Calculated properties

Crystal, Space group, Case, Functional, Result
Be1 Cd2 O3, Cmc21, holes in the valence band, HSE06 + spin-orbit coupling, Seebeck coefficient at 900 K (doping 1e+18 per cm³) 798 μV/K; Seebeck coefficient at 900 K (doping 1e+19 per cm³) 600 μV/K; Seebeck coefficient at 900 K (doping 1e+20 per cm³) 402 μV/K; Seebeck coefficient at 900 K (doping 1e+21 per cm³) 206 μV/K
DyPdSb, P63mc, holes, HSE06, Seebeck coefficient at 900 K (doping 1e+18 per cm³) 2 μV/K; Seebeck coefficient at 900 K (doping 1e+19 per cm³) 4 μV/K; Seebeck coefficient at 900 K (doping 1e+20 per cm³) 22 μV/K
PbO2, C2/m, electrons, HSE06 + spin-orbit coupling, Seebeck coefficient at 900 K (doping 1e+18 per cm³) -352 μV/K; Seebeck coefficient at 900 K (doping 1e+19 per cm³) -232 μV/K; Seebeck coefficient at 900 K (doping 1e+20 per cm³) -84 μV/K
Hg1 P2, R3m, holes in the valence band, HSE06 + spin-orbit coupling, Seebeck coefficient at 900 K (doping 1e+18 per cm³) -167 μV/K; Seebeck coefficient at 900 K (doping 1e+19 per cm³) 269 μV/K; Seebeck coefficient at 900 K (doping 1e+20 per cm³) 384 μV/K; Seebeck coefficient at 900 K (doping 1e+21 per cm³) 186 μV/K
Li3 Sn4 Zn2, P63/mmc, conduction-band electrons, HSE06 + spin-orbit coupling, Seebeck coefficient at 900 K (doping 1e+18 per cm³) 22 μV/K; Seebeck coefficient at 900 K (doping 1e+19 per cm³) 22 μV/K; Seebeck coefficient at 900 K (doping 1e+20 per cm³) 21 μV/K; Seebeck coefficient at 900 K (doping 1e+21 per cm³) 20 μV/K
rhombohedral neodymium oxide fluoride, R-3m, holes in the valence band, HSE06, Seebeck coefficient at 900 K (doping 1e+18 per cm³) 798 μV/K; Seebeck coefficient at 900 K (doping 1e+19 per cm³) 600 μV/K; Seebeck coefficient at 900 K (doping 1e+20 per cm³) 402 μV/K; Seebeck coefficient at 900 K (doping 1e+21 per cm³) 203 μV/K
disilver oxalate (AgCO2), P21/c, conduction-band electrons, r2SCAN + spin-orbit coupling, Seebeck coefficient at 900 K (doping 1e+18 per cm³) -856 μV/K; Seebeck coefficient at 900 K (doping 1e+19 per cm³) -658 μV/K; Seebeck coefficient at 900 K (doping 1e+20 per cm³) -460 μV/K; Seebeck coefficient at 900 K (doping 1e+21 per cm³) -265 μV/K
C6H4CdN4S2, P21/m, holes, HSE06 + spin-orbit coupling, Seebeck coefficient at 900 K (doping 1e+18 per cm³) 768 μV/K; Seebeck coefficient at 900 K (doping 1e+19 per cm³) 570 μV/K; Seebeck coefficient at 900 K (doping 1e+20 per cm³) 372 μV/K; Seebeck coefficient at 900 K (doping 1e+21 per cm³) 173 μV/K
Cu2 Se4 Si1 Sr1, I222, holes in the valence band, HSE06 + spin-orbit coupling, Seebeck coefficient at 900 K (doping 1e+18 per cm³) 526 μV/K; Seebeck coefficient at 900 K (doping 1e+19 per cm³) 330 μV/K; Seebeck coefficient at 900 K (doping 1e+20 per cm³) 151 μV/K
Ba2 In1 O5 Y1, Cmc21, conduction-band electrons, r2SCAN + spin-orbit coupling, Seebeck coefficient at 900 K (doping 1e+18 per cm³) -529 μV/K; Seebeck coefficient at 900 K (doping 1e+19 per cm³) -332 μV/K; Seebeck coefficient at 900 K (doping 1e+20 per cm³) -153 μV/K
lanthanum copper oxyselenide (LaCuOSe), P4/nmm, holes in the valence band, HSE06 + spin-orbit coupling, Seebeck coefficient at 900 K (doping 1e+18 per cm³) 680 μV/K; Seebeck coefficient at 900 K (doping 1e+19 per cm³) 482 μV/K; Seebeck coefficient at 900 K (doping 1e+20 per cm³) 290 μV/K; Seebeck coefficient at 900 K (doping 1e+21 per cm³) 126 μV/K
cubic CsCdCl3, Pm-3m, electrons, HSE06 + spin-orbit coupling, Seebeck coefficient at 900 K (doping 1e+18 per cm³) -468 μV/K; Seebeck coefficient at 900 K (doping 1e+19 per cm³) -274 μV/K; Seebeck coefficient at 900 K (doping 1e+20 per cm³) -107 μV/K
Ag1 La1 S1 Se1, R-3m, conduction-band electrons, HSE06 + spin-orbit coupling, Seebeck coefficient at 900 K (doping 1e+18 per cm³) -602 μV/K; Seebeck coefficient at 900 K (doping 1e+19 per cm³) -406 μV/K; Seebeck coefficient at 900 K (doping 1e+20 per cm³) -228 μV/K; Seebeck coefficient at 900 K (doping 1e+21 per cm³) -111 μV/K
antimony sulfide bromide (SbSBr), Pnma, holes in the valence band, HSE06 + spin-orbit coupling, Seebeck coefficient at 900 K (doping 1e+18 per cm³) 765 μV/K; Seebeck coefficient at 900 K (doping 1e+19 per cm³) 567 μV/K; Seebeck coefficient at 900 K (doping 1e+20 per cm³) 372 μV/K; Seebeck coefficient at 900 K (doping 1e+21 per cm³) 194 μV/K
Ge2 O8 Sc1 Ta1, I-4m2, conduction-band electrons, r2SCAN + spin-orbit coupling, Seebeck coefficient at 900 K (doping 1e+18 per cm³) -780 μV/K; Seebeck coefficient at 900 K (doping 1e+19 per cm³) -582 μV/K; Seebeck coefficient at 900 K (doping 1e+20 per cm³) -384 μV/K; Seebeck coefficient at 900 K (doping 1e+21 per cm³) -189 μV/K
B6 In4 O15, R3, conduction-band electrons, HSE06 + spin-orbit coupling, Seebeck coefficient at 900 K (doping 1e+18 per cm³) -559 μV/K; Seebeck coefficient at 900 K (doping 1e+19 per cm³) -362 μV/K; Seebeck coefficient at 900 K (doping 1e+20 per cm³) -176 μV/K